First-principles data

At the r2SCAN+rVV10 level, Bi₄Cd₂YbSr (I4mm, no. 107) shows an E_f of -0.54 eV atom⁻¹.
At the r2SCAN+rVV10 with HSE06 band edges level, a ZrRh₃ (110)/orthorhombic SrZrO₃ (010) Schottky contact (remark: this method failed a lab check: a barrier's change between two metals on one substrate) shows an n-type Schottky barrier height of 1.92 eV and a p-type Schottky barrier height of 3.38 eV.